{"formula": "copper titanium telluride (Cu2TiTe3)", "sg": "C2/m", "case": "N_Te center, 4i site, fractional coordinates 0.09, 0, 0.83, growth regime where this defect forms most readily", "xc": "r2SCAN with HSE06 band edges", "ΔE_f(q = 0) with the Fermi energy at the VBM [eV]": 2.04, "ΔE_f(q = -1) with the Fermi energy at the VBM [eV]": 2.06}
{"formula": "CeHBrCl", "sg": "P-6m2", "xc": "r2SCAN+rVV10", "electron density-of-states effective mass [m_e]": 31, "conduction band effective density of states N_c at 300 K [per cm³]": 4.2e+21, "CB1–CB2 separation within the CBM spin channel [eV]": 0.00, "density of states effective mass of holes [m_e]": 16, "effective density of states in the valence band at 300 K [per cm³]": 1.7e+21, "energy separation to the next valence band of the same spin [eV]": 0.00}
{"formula": "GaGeO3", "sg": "P-31m", "case": "(2-1-11) surface", "xc": "r2SCAN", "remark": "perhaps lowered by a distortion", "E_surf [J/m^2]": 1.2}
{"formula": "Ti-Fe-Sn compound TiFe4Sn", "sg": "F-43m", "xc": "r2SCAN", "slope of ln(magnetic moment) vs. ln(volume)": 1.03, "bulk modulus (K) [GPa]": 137}
{"formula": "copper cadmium gallium sulfide (CuCd2GaS4)", "sg": "I-4", "xc": "OFR2", "calculated direct band gap [eV]": 0.701}
{"formula": "Mn-Co-Pt-Al compound MnCoPtAl", "sg": "F-43m", "case": "-0.5% biaxial strain parallel to (110)", "xc": "TPSS", "magnetic moment [μ_B/atom]": 1.3}
{"formula": "Co-Pt-Ni compound Co2PtNi", "sg": "Pmmm", "xc": "PET-OMat-S (machine-learned potential)", "heat of formation [eV per atom]": 0.0}
{"formula": "YPdPb", "sg": "P-62m", "xc": "r2SCAN", "g(E_F) [per eV per atom]": 0.31}
{"formula": "Nb-Ir-Ga compound NbIrGa5", "sg": "P4/mmm", "case": "15 GPa", "xc": "PBEsol", "volume [Å3/atom]": 15}
{"formula": "barium aluminum oxide (BaAl4O7)", "sg": "Pnma", "xc": "r2SCAN", "electric field gradient (EFG) V_zz at barium nuclei [×10²¹ V/m²]": -9.27, "asymmetry parameter of the electric field gradient at Ba": 0.35, "magnitude of the Ba quadrupole coupling constant [MHz]": 52.9, "Ba NQR frequency ν_NQR (highest line) [MHz]": 27.0}
{"formula": "uranium cobalt boride (UCoB4)", "sg": "Pbam", "xc": "r2SCAN", "heat of formation [eV per atom]": -0.5}
{"formula": "β-CuNa2P2O7", "xc": "r2SCAN", "heat capacity per unit mass at constant volume and 298 K [J/g·K]": 0.720}
{"formula": "Sc-Co-Pt compound Sc4Co3Pt", "sg": "R-3m", "xc": "r2SCAN", "bulk modulus K [GPa]": 113}
{"formula": "amorphous IGZO (In:Ga:Zn = 61:32:7)", "xc": "r2SCAN+rVV10", "remark": "a learned potential made the glass", "Cahill–Pohl κ_min at 300 K [W/m·K]": 0.91, "Cahill–Pohl κ_min in the high-temperature limit [W/m·K]": 1.0, "longitudinal sound speed c_L [km/s]": 4.97, "v_T [km/s]": 2.52}
{"formula": "Ra3Sc2IrO9", "sg": "P-3m1", "xc": "r2SCAN", "bulk modulus K [GPa]": 117}
{"formula": "Ba-Mg-Au compound BaMg3Au", "sg": "P2_1/m", "xc": "r2SCAN", "product of resistivity and electron mean free path along the least favourable axis [×10⁻¹⁶ Ω m²]": 22.7}
{"formula": "Y2H4Se", "sg": "R-3m", "xc": "r2SCAN shifted to the HSE06 gap", "calculated absorption threshold measured from the band-gap energy [eV]": 0.29, "direct absorption edge (α = 10 μm⁻¹) [eV]": 3.01, "optical absorption coefficient for vertical transitions at a wavelength of 589 nm [per μm]": 0.00, "ideal PCE at 0.5 μm absorber thickness (direct transitions only) [%]": 15.4}
{"formula": "monoclinic Nb6C5", "case": "dilute In impurity", "xc": "r2SCAN", "E_sol(In) [eV]": 3.16, "heat of solution of indium at its solubility limit [eV]": 3.16, "misfit volume of In [Å3]": 3.9}
{"formula": "Ba-Au-Al compound BaAu12Al6", "sg": "R-3m", "xc": "r2SCAN", "lightness (L*)": 90, "CIE a*": -1, "b* (CIELAB color)": 5, "CIE 1976 a,b chroma": 5}
{"formula": "La-Y-In compound LaY2In3", "sg": "P4/mmm", "xc": "r2SCAN", "volume [Å3/atom]": 28}
{"formula": "Fe2RuGa", "sg": "P4/mmm", "xc": "r2SCAN", "magnetic moment [μ_B/atom]": 1.6}
{"formula": "ordered TaSi0.75Ge0.25", "sg": "C2/m", "xc": "HSE06", "remark": "doubtful: it includes the strain energy of another functional's geometry", "heat of formation [eV per atom]": -0.3}
{"formula": "ZrP2Se6", "sg": "R3", "xc": "r2SCAN and r2SCAN+rVV10", "refractive index for light polarized perpendicular to the c axis": 2.908, "refractive index for light polarized along the c axis": 2.341}
{"formula": "Y3TeI7", "sg": "P3m1", "xc": "r2SCAN+rVV10", "electron band mass [m_e]": 1.30}
{"formula": "NiN4H10S2O8", "sg": "P-1", "xc": "r2SCAN+U+rVV10", "minimum nitrogen–hydrogen bond distance d_min [Å]": 1.02, "minimum sulfur–oxygen bond distance d_min [Å]": 1.47, "minimum nickel–oxygen bond distance d_min [Å]": 2.07}
{"formula": "Cu2HgGeTe2S2", "sg": "Fmm2", "case": "electrons", "xc": "r2SCAN with spin–orbit coupling", "remark": "The undoped crystal's own electrons and holes change the coefficient by 10 μV/K or more up to 10¹⁹ per cm³ at 300 K, up to 10¹⁹ at 600 K and up to 10²⁰ at 900 K, and the second set's often at heavier doping and lower temperature too. Those values hang on the overlap, and on giving electrons and holes the same relaxation time. r2SCAN can close a real gap. HSE06 gives these bands a gap of 0.40 eV", "S at carrier concentration 1e+18 cm⁻³ and T = 900 K [μV/K]": -29, "S at carrier concentration 1e+19 cm⁻³ and T = 900 K [μV/K]": -37, "S at carrier concentration 1e+20 cm⁻³ and T = 900 K [μV/K]": -86}
{"formula": "Mg-Mn-Co compound MgMnCo2", "sg": "R-3m", "xc": "PBEsol", "remark": "doubtful", "heat of formation [eV per atom]": 0.2}
{"formula": "potassium beryllium tin fluoride (K2BeSnF6)", "sg": "P1", "xc": "r2SCAN", "energy above the convex hull [meV per atom]": 52, "E_coh [eV per atom]": 4.40, "ρ_calc [g cm⁻³]": 2.91, "formation energy with SOC [eV per atom]": -2.998}
{"formula": "yttrium manganese palladium oxide (Y2MnPdO6)", "sg": "P2_1/c", "xc": "r2SCAN+U", "local magnetic moment on Mn [μB]": 2.91, "local magnetic moment on Pd [μB]": 1.09}
{"formula": "PbCdSeTe", "sg": "P2/m", "xc": "PET-OMat-S (machine-learned potential)", "heat of formation [eV per atom]": -0.4}
{"formula": "Ca4Pd4ZnHg", "sg": "C2/m", "xc": "r2SCAN", "heat of formation [eV per atom]": -0.7}
{"formula": "alpha-GeTe", "sg": "R3m", "case": "Al on Ge's site, in the growth that favours it most", "xc": "r2SCAN+rVV10 with HSE06 band edges", "ΔE_f(q = +1) with the Fermi energy at the VBM [eV]": 0.89, "ΔE_f(q = 0) with the Fermi energy at the VBM [eV]": 1.06, "ΔE_f(q = -1) with the Fermi energy at the VBM [eV]": 1.45}